{"compound": "CrMoAs₂", "space_group": "Pmc2₁, #26", "system": "(010)-oriented surface, thickness t = 18.7 Å", "method": "HSE", "remark": "doubtful: it includes the strain energy of another functional's geometry", "surface energy [J/m2]": 2.40}
{"compound": "HfPTe", "space_group": "Immm, #71", "system": "(010)-oriented surface, thickness t = 11.1 Å", "method": "HSE", "remark": "doubtful: it includes the strain energy of another functional's geometry", "surface energy [J/m2]": 0.36}
{"compound": "LiMgMn₂GeAs", "space_group": "Pmm2, #25", "system": "(001)-oriented surface", "method": "r²SCAN", "remark": "may be polar", "surface energy [J/m2]": 0.75}
{"compound": "MgGa₄Al₇Nb₃O₂₄", "space_group": "Cm, #8", "system": "(010)-oriented surface", "method": "r²SCAN", "surface energy [J/m2]": 1.72}
{"compound": "YNi₄Al₈", "space_group": "I4/mmm, #139", "system": "(110)-oriented surface, terminated by a half-occupied layer of YNi₂ over 2 Al", "method": "r²SCAN", "surface energy [J/m2]": 2.09}
{"compound": "Ge2Se3", "space_group": "R-3m", "system": "(01-15) surface, ending in Se over Ge2Se", "method": "r²SCAN+rVV10", "surface energy [J/m2]": 0.35}
{"compound": "ZrTa₂C₂", "space_group": "R-3m, #166", "system": "(0001)-oriented surface", "method": "r²SCAN", "surface energy [J/m2]": 3.01}
{"compound": "MgZn3Se4", "space_group": "I-42m", "system": "(110) surface", "method": "r²SCAN", "surface energy [J/m2]": 0.45}
{"compound": "O3-sodium cobalt oxide", "space_group": "R-3m, #166", "system": "(10-17)-oriented surface, treated as non-magnetic", "method": "r²SCAN+rVV10", "surface energy [J/m2]": 1.53}
{"compound": "Li3Ti3V5Co8Si8", "space_group": "R3m", "system": "(10-11) surface, no spin", "method": "r²SCAN", "surface energy [J/m2]": 2.13}
{"compound": "AgInGaAsS₂", "space_group": "Imm2, #44", "system": "(100)-oriented surface", "method": "r²SCAN", "surface energy [J/m2]": 0.44}
{"compound": "Cd₆Si₂As₅I₅", "space_group": "C2, #5", "system": "(20-1)-oriented surface", "method": "r²SCAN+rVV10", "surface energy [J/m2]": 0.38}
{"compound": "TaPdZn₂", "space_group": "P4/mmm, #123", "system": "(110)-oriented surface, thickness t = 4.1 Å", "method": "HSE", "remark": "doubtful: it includes the strain energy of another functional's geometry", "surface energy [J/m2]": 1.62}
{"compound": "stannite Cu₂ZnSiTe₄", "system": "(110)-oriented surface, terminated by a half-occupied layer of Cu₂Te₂ over ZnSiTe₂", "method": "r²SCAN+rVV10", "surface energy [J/m2]": 0.69}
{"compound": "Li2Ti3Pd2AuIn3", "space_group": "I-4m2", "system": "(101) surface", "method": "r²SCAN", "remark": "may be polar", "surface energy [J/m2]": 1.56}
{"compound": "Ca₂IrZn₆", "space_group": "P-3m1, #164", "system": "(0001)-oriented surface, thickness t = 11.9 Å", "method": "GGA-PBEsol", "surface energy [J/m2]": 1.02}
{"compound": "TaVO₄", "space_group": "C2/m, #12", "system": "(001)-oriented surface, terminated by 2 O over VO", "method": "r²SCAN+U", "surface energy [J/m2]": 0.89}
{"compound": "Dy₂Ni₂PbSb", "space_group": "P-4m2, #115", "system": "(110)-oriented surface, treated as non-magnetic", "method": "r²SCAN", "surface energy [J/m2]": 1.21}
{"compound": "SrAgIn4", "space_group": "Cmcm", "system": "(100) surface", "method": "r²SCAN", "surface energy [J/m2]": 0.61}
{"compound": "CoCu₂Al₈", "space_group": "C2/m, #12", "system": "(001)-oriented surface, thickness t = 9.9 Å", "method": "r²SCAN", "surface energy [J/m2]": 1.11}
{"compound": "Ca₂NH (calcium nitride hydride)", "space_group": "Fd-3m, #227", "system": "(110)-oriented surface, thickness t = 8.8 Å", "method": "GGA-PBEsol", "surface energy [J/m2]": 1.29}
{"compound": "MgZnO2", "space_group": "Pmma", "system": "(100) surface, 14.8 Å film", "method": "HSE", "surface energy [J/m2]": 0.82}
{"compound": "Ru3OsSi4", "space_group": "R3", "system": "(11-20) surface", "method": "r²SCAN", "remark": "may be polar", "surface energy [J/m2]": 2.40}
{"compound": "Mg₁₆CdAl₁₂", "space_group": "I-43m, #217", "system": "(310)-oriented surface", "method": "r²SCAN", "surface energy [J/m2]": 0.81}